First-principles data

- cubic CaZrF6 (Fm-3m), +0.8% equibiaxial strain in (001): r2SCAN crystal density 2.583 g/cc, ⟨d_NN⟩ 2.047 Å, shortest Ca nearest-neighbour distance 2.247 Å, maximum first-shell bond length around calcium 2.279 Å, lattice strain perpendicular to the (001) planes -0.105 %
- rhombohedral ScTa3O6 (R-3): r2SCAN crystal density 8.37 g/cc, energy above the convex hull of competing phases 69 meV/atom, cohesive energy (E_coh) 7.39 eV per atom, N(E_F) 0.13 per eV per atom
- rhombohedral AgAsF6 (R-3): r²SCAN+rVV10 crystal density 4.64 g/cc, energy above the convex hull of competing phases -109 meV/atom, cohesive energy (E_coh) 3.51 eV per atom
- tetragonal Sc5CN4 (I4/m): r2SCAN crystal density 4.17 g/cc, energy above the convex hull of competing phases 100 meV/atom, cohesive energy (E_coh) 6.45 eV per atom, N(E_F) 0.28 per eV per atom